DFT results

orthorhombic Ag4Ga (Fdd2, No. 43) / r2SCAN / volume-normalised absorption cross-section of a small spherical particle in water over 400–700 nm 17 μm²/μm³ / volume-normalised absorption cross-section of a small spherical particle in water over 700–1350 nm 2.5 μm²/μm³
orthorhombic BaGdAuS3 (Cmcm, No. 63) / r²SCAN shifted to the HSE06 gap / static index of refraction (electronic only) 2.55 / ε_inf 6.50 / refractive index n (λ = 589 nm) 2.74 / long-wavelength refractive-index anisotropy 0.077 / birefringence at 589 nm 0.098 / direct absorption onset at α = 1 μm⁻¹ 2.76 eV
Na5PuO6 (C2/m) / r2SCAN / electron effective mass along b 8.0 m0 / m_e* at 7° from the (100) plane normal 11 m0 / effective mass of electrons at an angle of 7° to the crystallographic c axis 22 m0
AlGeSb (P-3m1) / MACE-MPA-0 (machine-learned potential) / volume per atom 28 Å³ per atom
Ca5Pd2Sb (I4/mcm) / r2SCAN / plasma energy ħω_p 2.29 eV / root-mean-square Fermi velocity 3.63 ×10⁵ m/s / ρλ 35.4 ×10⁻¹⁶ Ω m² / ω_p,min 1.84 eV / maximum plasma frequency 2.48 eV / resistivity × MFP along the best axis 30.9 ×10⁻¹⁶ Ω m²
rhombohedral RuIrF6 (R-3, No. 148), T = 300 K / r2SCAN / lattice thermal conductivity along the a axis within a single 100 nm grain 10 W/mK / grain-interior phonon thermal conductivity parallel to b at 100 nm grain size 10 W/mK / phonon thermal conductivity in the c direction inside one 100 nm grain 14 W/mK
tetragonal lithium nitride hydride (I41/a, No. 88) / the Bethe-Salpeter equation (on r²SCAN's bands) / Bethe-Salpeter binding energy E_b of the first singlet exciton 0.483 eV / splitting between the lowest singlet and the lowest bright exciton 71 meV / energy difference ΔE between the first non-dark singlet state and the lowest singlet state 71 meV / first bright exciton's total oscillator strength 2.21 per nm³ / oscillator strength f of the lowest-energy bright exciton, maximized over light polarization 3.3 per nm³
orthorhombic RbCeMnSe3 (Cmcm, No. 63) / r²SCAN+rVV10 shifted to the HSE06 gap / direct absorption onset at α = 1 μm⁻¹ 2.98 eV / calculated absorption onset energy minus bandgap 0.06 eV / direct absorption onset at α = 10 μm⁻¹ 4.62 eV / absorption coefficient at 589 nm from direct transitions 0.00 per μm / photovoltaic efficiency limit of a 0.5 μm film from direct optical transitions 3.4 %
rock-salt BaO (Fm-3m), +3% shear strain between [001] and [110] / r2SCAN / calculated smallest valence-to-conduction band gap at the same k-point 2.371 eV; vs measured: unstrained BaO (NaCl type, Fm-3m): smallest direct gap 3.98 eV (single crystal, 2 K, direct gap at X point)
monoclinic ZnIn2TeS3 (P2/m, No. 10) / r²SCAN+rVV10 / calculated electronic band gap 1.3 eV
monoclinic AgIr3O9 (P21/m, No. 11) / r2SCAN / resistivity × MFP, worst axis 61.5 ×10⁻¹⁶ Ω m²
tetragonal La2MgIr3Sb4 (P-4m2, No. 115) / r2SCAN / resistivity × MFP, worst axis 39.1 ×10⁻¹⁶ Ω m²
tetragonal ThTcSi (P4/nmm, No. 129) / r2SCAN / theoretical density 9.45 g/cm^3 / energy above the convex hull of competing phases -14 meV atom⁻¹ / cohesive energy of the solid 6.28 eV/atom / DOS at the Fermi level 0.93 per eV per atom
orthorhombic KLaHf2O6 (Amm2, No. 38), input structure: Amm2 (No. 38) / r2SCAN / a-axis length 8.237 Å / cell parameter along the b axis 5.768 Å / c-axis lattice parameter 5.781 Å / theoretical density 7.630 g/cm^3 / ⟨d_NN⟩ 2.188 Å / minimum distance from Hf to any other atom 2.031 Å
orthorhombic BaMg2S3 (Cmcm, No. 63) / r2SCAN / theoretical density 2.99 g/cm^3 / energy above the convex hull of competing phases 202 meV atom⁻¹ / cohesive energy of the solid 4.11 eV/atom
Rb4AmF10 (C2/m) / r2SCAN / magnetization 0.20 T